{"formula": "Na23Nb8O32", "sg": "P1, No. 1", "xc": "DFT (r2SCAN)", "cell volume [Å³]": 776.8, "number of formula units Z": 1, "volume per atom [Å³]": 12.33}
{"formula": "GaIn3AlN5", "sg": "Imm2", "xc": "hybrid DFT (HSE06)", "conventional cell volume [Å³]": 269.4, "number of formula units Z": 2}
{"formula": "Cd2SeTe", "sg": "P-4m2", "xc": "DFT (PBEsol)", "unit cell volume [Å³]": 124.6, "number of formula units Z": 1}
{"formula": "zinc-blende AlP", "sg": "F-43m", "xc": "optPBE-vdW", "unit-cell volume (8 atoms) [Å³]": 167.8, "volume per atom [Å³]": 20.98}
{"formula": "TaGe2", "sg": "P6222", "xc": "r2SCANh", "conventional cell volume (Z = 3) [Å³]": 143.2}
{"formula": "Sr2Ca2Zn2Bi3As", "sg": "Cm, No. 8", "xc": "PET-OMat-S (machine-learned potential)", "volume of the conventional unit cell (20 atoms) [Å³]": 607.1, "volume per atom [Å³]": 30.36}
{"formula": "DyMn6Sn6", "sg": "P6/mmm, No. 191", "xc": "DFT (r2SCAN)", "cell volume V [Å³]": 250.8, "number of formula units Z": 1, "volume per atom [Å³]": 19.29}
{"formula": "Mg2YAg", "sg": "F-43m, No. 216", "xc": "DFT (PBEsol)", "volume of the unit cell (Z = 4) [Å³]": 345.6, "volume per atom [Å³]": 21.60}
{"formula": "RuAl2", "sg": "I4/mmm, No. 139", "xc": "optPBE-vdW", "unit cell volume [Å³]": 84.56, "number of atoms in the cell": 6}
{"formula": "RbTlBr2Cl", "sg": "I4/mcm, No. 140", "xc": "r2SCAN+rVV10", "unit-cell volume (Z = 4) [Å³]": 697.2, "volume per atom [Å³]": 34.86}
{"formula": "K2AsOF5", "sg": "I4mm, No. 107", "xc": "SevenNet-l3i5 (machine-learned potential)", "cell volume (18 atoms) [Å³]": 303.4}
{"formula": "β-SrCN2", "sg": "R-3m, No. 166", "xc": "AM05", "unit cell volume (hexagonal axes, 12 atoms) [Å³]": 205.7, "volume per atom [Å³]": 17.14}
{"formula": "Fe2Cr2O7", "sg": "C2/m, No. 12", "xc": "PBE+U", "volume of the conventional unit cell [Å³]": 267.1, "number of formula units Z": 2}
{"formula": "CuNbO3", "sg": "R-3, No. 148", "xc": "MACE-MPA-0 (machine-learned potential)", "unit-cell volume (hexagonal axes) [Å³]": 359.5, "number of formula units Z": 6, "volume per atom [Å³]": 11.98}
{"formula": "MnGe3Te4", "sg": "R3m", "xc": "r2SCAN+rVV10", "volume of the unit cell (hexagonal axes) [Å³]": 628.3, "number of formula units Z": 3, "volume per atom [Å³]": 26.18}
{"formula": "SiO2", "sg": "P212121, No. 19", "xc": "non-SCC DFTB (tight binding)", "unit cell volume (Z = 8) [Å³]": 324.5, "volume per atom [Å³]": 13.52}